Task: estimate the PBEsol result for TeO3 in R-3c.
Answer: conventional cell volume (hexagonal axes, Z = 6) 280.3 Å³

Q: What does PET-MAD-S 1.6+D3(BJ) (machine-learned potential) give for 33R-carborundum?
A: The conventional cell volume (hexagonal axes, 66 atoms) is 676.1 Å³.